r²SCAN+rVV10 predicts that SnPbBrCl3 (Cmcm) has a density-of-states mass md* for holes of 4.3 m₀, a hole effective density of states (Nv) at 300 K of 2.2e+20 per cm³ and an energy offset between the first and second valence bands of 0.42 eV.

r²SCAN+rVV10 gives Au2BaGeTe2Se2 (C2) an electron effective mass along a direction 3° from [001] of 0.51 m₀, an electron effective mass along the b axis of 0.67 m₀ and a me* at 3° from the (100) plane normal of 0.90 m₀.

r²SCAN with HSE06 band edges predicts that interstitial N in Sr2TaN3 (C2/c) (in the growth that favours it most) (remark: further charges may be stable) has an E_f(q = +1, EF = E_VBM) of 0.92 eV, an E_f(q = 0, EF = E_VBM) of 1.93 eV, an E_f(q = -1, EF = E_VBM) of 4.13 eV and an E_f(q = -2, EF = E_VBM) of 7.66 eV.

DFT (r2SCAN) gives LuNaCl4 (Pbcn) a κph,a (300 K, r2SCAN BTE) of 0.54 W/(m·K), a lattice contribution to the thermal conductivity along b at 300 K (Boltzmann transport, r2SCAN meta-GGA) of 0.50 W/(m·K), a c-axis lattice thermal conductivity at 300 K from the Boltzmann transport equation with r2SCAN of 0.83 W/(m·K), a phonon mean free path at 50% cumulative lattice thermal conductivity at 300 K (BTE, r2SCAN) of 12.8 nm, an isotope-pure κph at T = 300 K, averaged over directions (BTE, r2SCAN) of 0.63 W/(m·K) and a four-phonon scattering rate of heat-carrying phonons normalized to their total rate at 300 K (Boltzmann equation, r2SCAN functional) of 15.4 %.

DFT (r2SCAN) predicts that Ge at infinite dilution in AlTi2N (P63/mmc) (remark: it replaces Al; with a chemical potential of -0.78 eV for the replaced atom) has a solution energy relative to the elemental solute of -0.93 eV.

hybrid DFT (HSE06) predicts that boron replacing zinc in chalcopyrite zinc silicon arsenide (site fraction 1/8) (remark: doubtful: it includes the strain energy of another functional's geometry) has an energy of substitution of 2.72 eV.

DFT (r2SCAN) predicts that V2FePtN (P4/mmm) has a plasma energy ħω_p of 4.56 eV, an RMS Fermi velocity of 3.57 ×10⁵ m/s, an electrical resistivity times electron MFP of 9.70 ×10⁻¹⁶ Ω m², a minimum plasma frequency of 4.46 eV, a ħω_p (max) of 4.61 eV and a ρλ along the most favorable axis of 9.53 ×10⁻¹⁶ Ω m².

HSE12 predicts that the Mo_{Ni} defect in delta-Ni2Al3 (P-3m1) (1 in 12) has a DOS near EF (about ±0.4 eV) of 0.240 states/eV per atom.